DFT results

We ran r2SCAN on sodium vanadyl phosphate (NaVO(PO<sub>4</sub>)) (P2<sub>1</sub>/c) and found that its total spin moment is 0.00 μB per formula unit.

When Hg2InNbF6 (P-31m) is calculated with r²SCAN+rVV10, the total spin moment is 0.00 μB per formula unit.

When B<sub>3</sub>IrW<sub>3</sub> (Cmcm) is calculated with r2SCAN, the total spin moment is 0.00 μB per formula unit.

We ran r2SCAN on O<sub>6</sub>TeWZn (P2<sub>1</sub>2<sub>1</sub>2) and found that its total spin moment is 0.00 μB per formula unit.

We ran rSCAN on AgCo (P-6m2) (remark: doubtful; another spin order may be lower) and found that its total spin moment is 1.86 μB per formula unit.

When Al<sub>2</sub>MgN<sub>4</sub>Si (Pmn2<sub>1</sub>) is calculated with r2SCAN, the total spin moment is 0.00 μB per formula unit.

We ran HSE06+D3 on Cs2Se (Pnma) and found that its total spin moment is 0.00 μB per formula unit.

We ran r²SCANh on HfLu<sub>2</sub>O<sub>6</sub>Zn (P2<sub>1</sub>) and found that its total spin moment is 0.00 μB per formula unit.

When lanthanum tantalum oxynitride perovskite (Imma) is calculated with PBE, the total spin moment is 0.00 μB per formula unit.

We ran r²SCAN+U+rVV10 on CrF<sub>6</sub>Si (P-1) (remark: the magnetic order is undecided) and found that its total spin moment is 4.0 μB per formula unit.

When Y3InTe6 (C2/m) is calculated with r2SCAN, the total spin moment is 0.00 μB per formula unit.

We ran r²SCAN+rVV10 on MgAl2S4 (Pnma) and found that its total spin moment is 0.00 μB per formula unit.

We ran r2SCAN on La5Ni2Sn (Cmcm) and found that its total spin moment is 0.00 μB per formula unit.

We ran r²SCAN+U on CuMnNaO<sub>4</sub> (C2/m) (remark: the magnetic order is undecided) and found that its total spin moment is 1.00 μB per formula unit.

We ran r2SCAN on Li<sub>5</sub>LuNd<sub>4</sub>S<sub>8</sub>Se<sub>2</sub> (P-1) (remark: 4f moments left out) and found that its total spin moment is 0.00 μB per formula unit.

We ran r2SCAN on Ba<sub>3</sub>FGaHN<sub>3</sub> (P-1) and found that its total spin moment is 0.00 μB per formula unit.

When polydymite (trinickel tetrasulfide) is calculated with HSE06+D3 (remark: D3 may have made this false), the total spin moment is 0.00 μB per formula unit.

When NdAlBi<sub>2</sub> (P3, trigonal) is calculated with r²SCAN+rVV10 (remark: 4f moments left out), the total spin moment is 0.00 μB per formula unit.

When Ca2W2Si2C (I4/mmm) is calculated with r2SCAN, the total spin moment is 0.00 μB per formula unit.

When LiSmTe<sub>2</sub> (R-3m) is calculated with HSE06 (remark: other calculations of this phase find no net moment), the total spin moment is 5.00 μB per formula unit.

When IrRuZn<sub>6</sub> (Cmcm) is calculated with r2SCAN, the total spin moment is 0.00 μB per formula unit.

We ran PBEsol on CoFe<sub>3</sub> (Pmmn) (remark: doubtful; another spin order may be lower) and found that its total spin moment is 0.66 μB per formula unit.

When B<sub>4</sub>Bi<sub>2</sub>Zr<sub>3</sub> (P-6m2) is calculated with r2SCAN, the total spin moment is 0.00 μB per formula unit.

We ran r²SCAN+rVV10 on Bi<sub>3</sub>C<sub>2</sub>Ti<sub>4</sub> (Immm) and found that its total spin moment is 0.00 μB per formula unit.